Calculated properties

Within HSE06 hybrid DFT, AgAl2O2(PO4) [C2/c] is found to have a calculated Eg^dir of 4.85 eV and a calculated energy gap including spin-orbit interaction of 4.61 eV.

NaSi3BO8 [P-1] was studied in HSEsol, where its calculated Eg^dir equals 7.22 eV.

SrCuBS4 [P42/mnm] was studied in HSE06 hybrid DFT, where its calculated Eg^dir equals 1.15 eV.

SrZnOSe [P63mc] was studied in r2SCAN meta-GGA, where its calculated Eg^dir equals 2.64 eV.

Within HSE06 hybrid DFT, Cs3RbPb5Po(CO3)4F4 [R3m] is found to have a calculated Eg^dir of 2.65 eV.

Within HSE06 hybrid DFT, TlAg(BF4)2 [R-3] is found to have a calculated Eg^dir of 5.89 eV, a calculated energy gap including spin-orbit interaction of 5.65 eV and a calculated SOC-corrected minimum direct gap of 5.70 eV.

Within HSE06 hybrid DFT, Cs2Cd5Sb4 [Cmcm] is found to have a calculated Eg^dir of 0.77 eV.

InNbI3 [P-1] was studied in HSE06 hybrid DFT, where its calculated Eg^dir equals 0.76 eV.

Sr2Co(CO3)F5 [P21/c] was studied in r2SCAN+U, where its calculated Eg^dir equals 3.15 eV.

Tl3BrCl2 [Immm] was studied in HSE06 hybrid DFT, where its calculated Eg^dir equals 2.87 eV, its calculated energy gap including spin-orbit interaction equals 2.65 eV and its calculated SOC-corrected minimum direct gap equals 2.65 eV.

Ca2Cu(PO4)2 [C2/m] was studied in r2SCAN+U, where its calculated Eg^dir equals 2.57 eV.

M-type BaGa12O19 was studied in HSE06 hybrid DFT, where its calculated Eg^dir equals 4.18 eV.